First-principles data

GGA-PBEsol predicts that trigonal NiMn₂Sr₃O₉ (space group No. 164) (remark: doubtful: the cell and its end members may not have kept one structure) has an energy of mixing from SrNiO3 and SrMnO3 in the Pm-3m structure of -13.12 meV/atom.